{"compound": "BaMg2S3O12", "space_group": "R-3c", "method": "r²SCAN", "electronic permittivity by r2SCAN": 2.41}
{"compound": "Ga6S7", "space_group": "P3m1", "method": "r²SCAN", "electronic permittivity by r2SCAN": 5.19}
{"compound": "InTl2LiF6", "space_group": "Fm-3m", "method": "r²SCAN", "electronic permittivity by r2SCAN": 2.97}
{"compound": "Ga4P4Se3S13", "space_group": "P1", "method": "r²SCAN", "electronic permittivity by r2SCAN": 4.94}
{"compound": "CuCsC4O4", "space_group": "Cm", "method": "r²SCAN", "electronic permittivity by r2SCAN": 2.90}
{"compound": "Zn3Ba2As2O2", "space_group": "I4/mmm", "method": "r²SCAN", "electronic permittivity by r2SCAN": 8.54}
{"compound": "AlS", "space_group": "P63/mmc", "method": "r²SCAN", "electronic permittivity by r2SCAN": 5.34}
{"compound": "Ruddlesden–Popper TiLaKO4", "method": "r²SCAN", "electronic permittivity by r2SCAN": 4.18}
{"compound": "Li4TiGeO6", "space_group": "Cm", "method": "r²SCAN", "electronic permittivity by r2SCAN": 3.04}
{"compound": "SrCs2Cl4", "space_group": "I4/mmm", "method": "r²SCAN", "electronic permittivity by r2SCAN": 2.39}
{"compound": "LiRbSe", "space_group": "P4/nmm", "method": "r²SCAN", "electronic permittivity by r2SCAN": 3.78}
{"compound": "HgSeO2F", "space_group": "P-1", "method": "r²SCAN", "electronic permittivity by r2SCAN": 3.58}
{"compound": "La2KCsO4", "space_group": "Pm", "method": "r²SCAN", "electronic permittivity by r2SCAN": 3.65}
{"compound": "CsBiTe2", "space_group": "R-3m", "method": "r²SCAN", "electronic permittivity by r2SCAN": 9.93}
{"compound": "cubic perovskite MgKH3", "method": "r²SCAN", "electronic permittivity by r2SCAN": 3.30}
{"compound": "ScAgS2", "space_group": "R3m", "method": "r²SCAN", "electronic permittivity by r2SCAN": 7.53}